Computed values

compound, space group, case, functional, remark, result
BiInS3, #40, -, r2SCAN+rVV10, -, hydrostatic pressure coefficient of the energy gap -110 meV/GPa; calculated band gap volume deformation potential 3.11 eV; incompressibility K 28.4 GPa
Sr2SI2, #166, -, r2SCAN+rVV10, -, electron affinity of an isolated layer 3.64 eV; layer thickness d (between outermost atomic centres) 7.26 Å; layer strain upon isolation from the bulk 0.0 %; repeat distance per layer in the bulk 10.67 Å; shortest interlayer contact distance d_min 4.27 Å
FeCoPd3, P21/m, -, r²SCAN, -, product of resistivity and electron mean free path along the least favourable axis 13.7 ×10⁻¹⁶ Ω m²; transport spin polarization P_t 73 %
Ti4C3N, #166, -, "r2SCAN, for the best-conducting or the mean polarisation", above a zero of ε1 at 1.27 eV that is too damped to count, energy of the first plasmon for the polarisation of highest conductivity or averaged over polarisations 12.19 eV
CsNaMnBr4, #11, -, r2SCAN+U+rVV10, -, number of electrons in occupied 5p states per Cs atom 6.0; DOS-weighted average of E − E_VBM over occupied Cs 5p states -7.06 eV; number of electrons in occupied 3d states per Mn atom 5.2; DOS-weighted average of E − E_VBM over occupied Mn 3d states -2.92 eV; number of electrons in occupied 4p states per Br atom 5.7; DOS-weighted average of E − E_VBM over occupied Br 4p states -1.58 eV
Zn2SeS, #160, "antisite S on the Se sublattice, under the most favorable growth conditions for the defect", r2SCAN with HSE06 band edges, -, "E_f(q = 0, E_F = E_VBM) 0.02 eV"
Ti4AsTe5, #12, -, r²SCAN, -, formation energy per atom -0.83 eV atom⁻¹
olivine iron germanium sulfide, -, -, r²SCAN, -, averaged Fe self-IFC 75 N/m; averaged Ge self-IFC 244 N/m; averaged S self-IFC 132 N/m
Cu2BeSiTe4, #121, -, r2SCAN+rVV10 and r2SCAN, -, C11 88.9 GPa; C12 48.5 GPa; C13 48.3 GPa; C33 92.0 GPa; C44 41.9 GPa; C66 41.5 GPa
SrAg2SnSe2S2, #5, "(10-1) surface plane, outermost layer SeS, subsurface Ag, from the bulk band edges", r2SCAN+rVV10, -, surface ionization energy 4.92 eV
PrCo2B2, I4/mmm, -, r²SCAN, -, B quadrupolar coupling magnitude 0.922 MHz; highest pure quadrupole resonance frequency of boron 0.461 MHz
ZnSeO3, Pbca, at 600 K, r²SCAN, -, median mean free path Λ of thermal energy carriers 7.5 nm; median v_g (heat carriers) 2.0 km s⁻¹; median phonon lifetime (heat-carrying modes) 3.4 ps
ScGe2TaO8, I-4m2, -, r²SCAN, -, maximum polar-mode LO frequency ω_LO 913 cm-1
TlHF2, #140, "(100) surface plane, 11.7 Å thick film", r²SCAN, -, surface electron affinity 2.94 eV
palladium selenite, #11, Li in an interstitial position, r2SCAN+rVV10 with HSE06 band edges, -, "E_ZPL (hole capture, initial charge 0) 1.97 eV; d_FC (hole capture, initial charge state 0) 0.19 eV; mean energy of the phonons coupled to hole capture by a centre of charge 0 55 meV; lower limit on the Huang–Rhys factor for hole capture by a center of charge 0 3.5; classical energy barrier for hole capture by multiphonon emission at charge 0 4.15 eV; luminescence peak if a centre of charge 0 captures a hole radiatively 1.78 eV"
Tl2YBiSe4, #10, -, r2SCAN+rVV10, -, DOS effective mass m_d* of the conduction band 0.28 m_e; effective density of states in the conduction band at 300 K 3.8e+18 per cm³; energy separation between the two lowest conduction bands 0.42 eV; hole effective mass 0.38 m_e; valence band DOS mass 0.39 m_e; effective density of states in the valence band at 300 K 6e+18 per cm³